Calculations on Pu5Ru3 [I4/mcm, No. 140] with r²SCAN yield a CIELAB lightness L* of 82, a CIELAB a* (+ red, − green) of 1, a CIELAB yellow-blue coordinate b* of 3 and a chroma (C*ab) of 3.